First-principles data

[r²SCAN] Al₃Li₂O₄N (space group R3̄m, no. 166): crystal density = 3.56 g cm⁻³, E_compound − E_competing phases = 38 meV per atom, energy of cohesion = 5.67 eV atom⁻¹
[r2SCAN+U] Tl2MoCl6 (space group I4/mmm): crystal density = 4.86 g cm⁻³
[r²SCAN] Tl₂PdLi (space group P4/mmm, no. 123): crystal density = 10.96 g cm⁻³, energy of cohesion = 2.69 eV atom⁻¹, density of states at the Fermi energy = 0.323 per eV per atom
[r2SCAN+U] ReNiO₄ (space group P2₁/c, no. 14): crystal density = 8.03 g cm⁻³, E_compound − E_competing phases = 66 meV per atom, density of states at the Fermi energy = 0.28 per eV per atom
[r2SCAN+rVV10] PbThF6 (space group P-6): crystal density = 6.96 g cm⁻³, E_compound − E_competing phases = 12 meV per atom, energy of cohesion = 5.60 eV atom⁻¹
[r2SCAN+U+rVV10] WMnCdBr₇ (space group C222₁, no. 20): crystal density = 5.16 g cm⁻³, E_compound − E_competing phases = 57 meV per atom
[r2SCAN+U+rVV10] TiCo₂O₄ (space group R3m, no. 160): crystal density = 5.08 g cm⁻³, E_compound − E_competing phases = 43 meV per atom [experimental value: TiCo2O4 (Fd-3m): density = 5.1 g/cm³]
[r2SCAN+rVV10] LuAuSe2 (space group Pnnm): crystal density = 9.12 g cm⁻³, E_compound − E_competing phases = 95 meV per atom, energy of cohesion = 4.66 eV atom⁻¹
[r²SCAN] YV4P2 (space group P42/mnm): crystal density = 5.65 g cm⁻³, energy of cohesion = 5.06 eV atom⁻¹, density of states at the Fermi energy = 0.559 per eV per atom
[r²SCAN] Pd₂USi₂ (space group I4/mmm, no. 139): crystal density = 9.79 g cm⁻³, energy of cohesion = 5.34 eV atom⁻¹, density of states at the Fermi energy = 0.66 per eV per atom
[r²SCAN] Al₂Au₂La (space group P4/nmm, no. 129): crystal density = 9.37 g cm⁻³, energy of cohesion = 4.42 eV atom⁻¹, density of states at the Fermi energy = 0.54 per eV per atom
[r2SCAN+rVV10] PbGeTe2 (space group R3m): crystal density = 7.25 g cm⁻³, energy of cohesion = 3.26 eV atom⁻¹
[r²SCAN] Cd₂SiS₄ (space group P4̄2m, no. 111): crystal density = 3.76 g cm⁻³, energy of cohesion = 3.43 eV atom⁻¹
[r²SCAN] LaKO₂ (space group Fd3̄m, no. 227): crystal density = 4.74 g cm⁻³, E_compound − E_competing phases = 9 meV per atom, energy of cohesion = 5.47 eV atom⁻¹ [experimental value: LaKO2 (α-NaFeO2 type, R-3m): density = 4.72 g/cm³ (X-ray density)]
[PBE] NiCaSi₂O₆ (space group C2/c, no. 15): crystal density = 3.69 g cm⁻³, E_compound − E_competing phases = 66 meV per atom, energy of cohesion = 5.90 eV atom⁻¹
[r²SCAN] AgK₂P (space group Cmcm, no. 63): crystal density = 3.21 g cm⁻³, E_compound − E_competing phases = -42 meV per atom, energy of cohesion = 2.44 eV atom⁻¹
[r²SCAN] rock salt MgTe: crystal density = 4.79 g cm⁻³, E_compound − E_competing phases = 72 meV per atom, energy of cohesion = 2.98 eV atom⁻¹ [experimental value: MgTe (phase not stated): cohesive energy = 2.86 eV per atom (heats of formation); MgTe (wurtzite, P63mc): density = 3.85 g/cm³]
[r²SCAN] Ti3Ge (space group Pm-3m): crystal density = 5.62 g cm⁻³, E_compound − E_competing phases = 86 meV per atom, energy of cohesion = 4.90 eV atom⁻¹, density of states at the Fermi energy = 0.84 per eV per atom
[r2SCAN+rVV10] VOBr (space group Pmmn, no. 59): crystal density = 4.54 g cm⁻³, E_compound − E_competing phases = 16 meV per atom, energy of cohesion = 5.09 eV atom⁻¹ [experimental value: density = 4.53 g/cm³ (X-ray density)]
[r²SCAN] ZnK₂F₄ (space group Fd3̄m, no. 227): crystal density = 3.00 g cm⁻³, E_compound − E_competing phases = 118 meV per atom, energy of cohesion = 3.71 eV atom⁻¹
[r2SCAN+rVV10] Ir₂KB₂ (space group I4/mmm, no. 139): crystal density = 8.27 g cm⁻³, energy of cohesion = 6.02 eV atom⁻¹, density of states at the Fermi energy = 0.24 per eV per atom
[r²SCAN] Th₂GdSi₆ (space group P6/mmm, no. 191): crystal density = 7.24 g cm⁻³, E_compound − E_competing phases = 20 meV per atom, energy of cohesion = 5.48 eV atom⁻¹, density of states at the Fermi energy = 0.45 per eV per atom
[r²SCAN] SrSiO₃ (space group P2₁2₁2₁, no. 19): crystal density = 3.83 g cm⁻³, E_compound − E_competing phases = 45 meV per atom, energy of cohesion = 6.22 eV atom⁻¹ [experimental value: SrSiO3 (monoclinic, C2/c): density = 3.65 g/cm³]
[r²SCAN] RbNaTe (space group P4/nmm): crystal density = 3.48 g cm⁻³, E_compound − E_competing phases = -44 meV per atom, energy of cohesion = 2.58 eV atom⁻¹